Calculated properties

Calculations on Al2GaNi5 (Cmmm, No. 65) with DFT (r2SCAN) yield a shear modulus G of 83.5 GPa, a Young's modulus of 218 GPa, a Poisson's ratio of 0.31, a mass per unit volume of 7.61 g/cm³, a bulk modulus (K) of 189 GPa and an A^U of 1.1.

With DFT (r2SCAN), we obtain for Mn5Co2 (R-3m) a shear modulus G of 55 GPa.

Calculations on Ta2Cu2TeSe3 (P3m1, No. 156) with DFT (r2SCAN) yield a shear modulus G of 49 GPa and a Young's modulus of 126 GPa.

With r2SCAN+rVV10, we obtain for In2Sr6NF (Fm-3m, No. 225) a shear modulus G of 23.9 GPa, a Young's modulus of 58.9 GPa, a Poisson's ratio of 0.23, a mass per unit volume of 4.50 g/cm³, a bulk modulus (K) of 36.5 GPa and an A^U of 0.49.

Calculations on Y6Sn2SbSe3 (C2/m) with r2SCAN+rVV10 yield a shear modulus G of 41.4 GPa, a Young's modulus of 103 GPa, a Poisson's ratio of 0.24, a mass per unit volume of 5.81 g/cm³, a bulk modulus (K) of 67.0 GPa and an A^U of 0.95.

Calculations on Hf3Cu2Au (P4mm) with DFT (r2SCAN) yield a shear modulus G of 52.8 GPa, a Young's modulus of 141 GPa, a Poisson's ratio of 0.33, a mass per unit volume of 13.5 g/cm³, a bulk modulus (K) of 139 GPa and an A^U of 0.55.

With DFT (r2SCAN), we obtain for MnFeSi2As2 (C2/m) a shear modulus G of 59 GPa and a Young's modulus of 143 GPa.

With DFT (r2SCAN), we obtain for GaPtLaH2 (P63/mmc, No. 194) a shear modulus G of 32 GPa and a Young's modulus of 87 GPa.

Calculations on monoclinic WO3 (P21/c) with DFT (r2SCAN) yield a shear modulus G of 52 GPa and a Young's modulus of 107 GPa.

Calculations on Ni9CaSr2 (R-3m, No. 166) with DFT (r2SCAN) yield a shear modulus G of 41.9 GPa, a Young's modulus of 110 GPa, a Poisson's ratio of 0.32, a mass per unit volume of 6.86 g/cm³, a bulk modulus (K) of 102 GPa and an A^U of 0.29.

Calculations on HfMgN2 (R-3m, No. 166) with DFT (r2SCAN) yield a shear modulus G of 144 GPa and a Young's modulus of 347 GPa.

Calculations on Sr3Te2O9 (P63/mmc, No. 194) with DFT (r2SCAN) yield a shear modulus G of 32.3 GPa, a Young's modulus of 85.4 GPa, a Poisson's ratio of 0.32, a mass per unit volume of 5.67 g/cm³, a bulk modulus (K) of 80.3 GPa and an A^U of 2.6.